{"compound": "KCdSbBrCl5", "space_group": "P1, No. 1", "method": "r2SCAN meta-GGA", "unit cell volume (9 atoms) [Å³]": 285.7}